Formula  Space group  Functional  States at the Fermi level per eV per atom of its element (La 5d)  States at the Fermi level per eV per atom of its element (La 4f)  States at the Fermi level per eV per atom of its element (Ga 4s)  States at the Fermi level per eV per atom of its element (Ga 4p)  States at the Fermi level per eV per atom of its element (Sb 5s)  States at the Fermi level per eV per atom of its element (Sb 5p)
LaGaSb$_{2}$  C222$_{1}$, #20  r2SCAN+rVV10  0.12  0.053  0.026  0.14  0.014  0.25